Calculated properties

monoclinic CaO4V2 (P2_1/c), neutral Va_O center, Wyckoff position 4e at (0.25, 0.57, 0.08), O-rich limit by r2SCAN+U → ΔM_tot 0.0 μB
rhombohedral O9Te4 (R-3), neutral Vac_Te center, Wyckoff position 18f (0.02, 0.28, 0.58), in the Te-rich limit by r2SCAN+rVV10 → ΔM_tot 0.0 μB
Ca2CrN3 (P-1), neutral Cr vacancy, Cr-rich by r²SCAN → ΔM_tot 0.0 μB
monoclinic FO4SeY (C2/m), neutral Vac_Se center, under selenium-rich conditions by r²SCAN → ΔM_tot 0.0 μB